DFT results

compound; symmetry; case; method; result
NiRh2Te4; #227; -; r²SCAN; "plasma frequency 1.91 eV; rms Fermi velocity 2.76 ×10⁵ m/s; resistivity times mean free path 45.8 ×10⁻¹⁶ Ω m²"
Ba4I3S; #166; -; r²SCAN; "shear modulus 14 GPa; Young's modulus 37 GPa"
B6Nb2Y; #191; -; r²SCAN; "field gradient Vzz (Y) 1.36 ×10²¹ V/m²; field gradient's asymmetry (Y) 0.00; field gradient Vzz (Nb) 5.86 ×10²¹ V/m²; field gradient's asymmetry (Nb) 0.00; quadrupole coupling size (Nb) 45.3 MHz; highest NQR line (Nb) 7.55 MHz"
Ni2V3; #139; +2% strain along the [001] axis, no transverse cell relaxation; r²SCAN; lowest optical phonon at the zone centre (negative if imaginary) 111.9 cm⁻¹